DFT results

Lu2 O2 Sb1 (I4/mmm, No. 139); GGA-PBEsol; conventional cell volume (Z = 2): 180.6 Å³; volume per atom: 18.06 Å³
Al1 Pd1 Rh1 Zn1 (P4mm, No. 99); PET-MAD-S 1.6 (machine-learned potential); unit cell volume: 54.67 Å³; number of atoms in the cell: 4
Rb2MnF4 (I4/mmm); r2SCAN+U; unit cell volume (14 atoms): 248.5 Å³; volume per atom: 17.75 Å³
Ga1 In1 S2 (P4/mmm, No. 123); r2SCAN+D3(BJ); unit-cell volume: 79.52 Å³; number of formula units Z: 1
As2 Fe1 Li4 (Immm, No. 71); GGA-PBEsol; volume of the unit cell (Z = 2): 312.2 Å³
antiperovskite Sc3SnC; MS2; unit cell volume: 92.86 Å³; number of formula units Z: 1
GaAl2BAs4 (Cm); PBE+D3; unit-cell volume (32 atoms): 676.9 Å³; volume per atom: 21.15 Å³
Sc2C3N6 (R-3c); HSE; volume of the conventional unit cell (hexagonal axes): 895.1 Å³; number of formula units Z: 6; volume per atom: 13.56 Å³
indium monoarsenide (Pa-3, No. 205); r²SCAN; unit cell volume: 417.4 Å³; number of atoms in the cell: 16
Cr1 La1 O1 Se2 (Pnma, No. 62); r²SCAN; unit cell volume: 390.4 Å³; number of formula units Z: 4; volume per atom: 19.52 Å³
Cu1 Eu2 H6 (Fm-3m, No. 225); r²SCAN; cell volume V: 378.7 Å³; number of atoms in the cell: 36; volume per atom: 10.52 Å³
NbPt3 (Pm-3m); SOGGA; unit cell volume: 60.96 Å³; number of atoms in the cell: 4; volume per atom: 15.24 Å³
Ir2Cu2Pd (R-3m); HSE; cell volume V (hexagonal axes): 202.6 Å³; number of atoms in the cell: 15; volume per atom: 13.50 Å³
stannic sulfide (Pbcn, No. 60); AM05; unit cell volume (Z = 4): 267.3 Å³
Ag3 Cl6 Ti1 (P-31c, No. 163); r²SCAN; volume of the unit cell: 470.8 Å³; number of formula units Z: 2
MgRu2B2 (P4/mbm); MACE-MPA-0 (machine-learned potential); cell volume: 103.5 Å³; number of atoms in the cell: 10